With PBEsol+DMFT, we obtain for CuSiS₂Se (C2/m) ((001)-plane biaxial strain: +2.4%) a Sommerfeld parameter γ of 8.660 mJ/(mol K²).
Calculations on Ru₄Co₄Si₃Ge (Pm) with PBEsol+DMFT yield a Sommerfeld parameter γ of 44.68 mJ/(mol K²).
With PBEsol+DMFT, we obtain for CuOF (C2/m) a Sommerfeld parameter γ of 2.373 mJ/(mol K²).
Calculations on TiCoNi₂Al₄ (P4/mmm) with PBEsol+DMFT yield a Sommerfeld parameter γ of 11.824 mJ/(mol K²).